Calculated properties

Crystal, Symmetry, Theory, Result
ScIrRhSi2, I-4m2, rSCAN, E_form -1.07 eV atom⁻¹
monoclinic strontium tin sulfide (Sr5SnS6), "C2/m, #12", r²SCAN+rVV10, main component Vzz of the EFG tensor at Sn 0.049 ×10²¹ V/m²; Sn-site field-gradient asymmetry parameter 0.62
orthorhombic Lu3GeSi4, "Imma, #74", DFT (r2SCAN), ρ 7.87 g/cm3; cohesive energy (E_coh) 5.08 eV atom⁻¹; DOS at the Fermi level 0.271 per eV per atom
Ba2Ca, R-3m, DFT (r2SCAN), "spectral width of the indefinite-permittivity range 0.00 eV; mean ε2 over 800–2500 nm (interband only, no Drude term) 26"